Simulation summary

Compound & Space group & Theory & Result \\
\hline
Zr4Ti4Re & R3 & r2SCAN & modulus of rigidity (G) 42 GPa; Young modulus 112 GPa \\
BaCo2(AsO4)2 & R-3 & r2SCAN+U & modulus of rigidity (G) 41.1 GPa; Young modulus 102 GPa; Poisson's ratio (μ) 0.25; mass density 5.19 g/cm3; bulk modulus 54.6 GPa; A^U 1.3 \\
BaCaGa4 & Imm2 & r2SCAN & modulus of rigidity (G) 33.9 GPa; Young modulus 81.5 GPa; Poisson's ratio (μ) 0.20; mass density 5.34 g/cm3; bulk modulus 45.2 GPa; A^U 0.22 \\
CrPd2Au & P4/mmm & r2SCAN & modulus of rigidity (G) 57.9 GPa; Young modulus 155 GPa; Poisson's ratio (μ) 0.34; mass density 12.4 g/cm3; bulk modulus 159 GPa; A^U 0.76 \\
Ca4As2Se & Fd-3m & r2SCAN+rVV10 & modulus of rigidity (G) 12.0 GPa; Young modulus 32.6 GPa; Poisson's ratio (μ) 0.36; mass density 2.85 g/cm3; bulk modulus 38.4 GPa; A^U 0.58 \\
Zr2Zn & I4/mmm & r2SCAN & modulus of rigidity (G) 44 GPa; Young modulus 116 GPa \\
ordered TiIn$_{0.75}$Ga$_{0.25}$ & P4/mmm & r2SCAN & modulus of rigidity (G) 63.0 GPa; Young modulus 157 GPa; Poisson's ratio (μ) 0.25; mass density 6.90 g/cm3; bulk modulus 103 GPa; A^U 0.45 \\
MnPdRhS4 & Imma & r2SCAN & modulus of rigidity (G) 25.6 GPa; Young modulus 71.0 GPa; Poisson's ratio (μ) 0.39; mass density 5.34 g/cm3; bulk modulus 103 GPa; A^U 0.15 \\
CoW$_2$ & P4$_2$/mnm & r2SCAN & modulus of rigidity (G) 129 GPa; Young modulus 336 GPa \\
GaRh$_4$Y$_5$ & P4/mmm & r2SCAN & modulus of rigidity (G) 35.4 GPa; Young modulus 95.2 GPa; Poisson's ratio (μ) 0.35; mass density 7.49 g/cm3; bulk modulus 103 GPa; A^U 0.10 \\
Sr3Ag4Zn4 & Immm & r2SCAN & modulus of rigidity (G) 15.2 GPa; Young modulus 41.3 GPa; Poisson's ratio (μ) 0.35; mass density 6.00 g/cm3; bulk modulus 45.5 GPa; A^U 0.31 \\
Cu$_3$Ir$_2$ScSn$_5$Zr$_4$ & C2 & r2SCAN & modulus of rigidity (G) 68 GPa; Young modulus 171 GPa \\